First-principles data

r2SCAN+rVV10 gives La$_{2}$I$_{3}$Cl$_{3}$ in Cm a volume of the conventional unit cell of 504.0 Å³ and a number of formula units Z of 2.

DFT (r2SCAN) predicts that LaHCl in P4/nmm has a volume of the unit cell (Z = 2) of 116.5 Å³.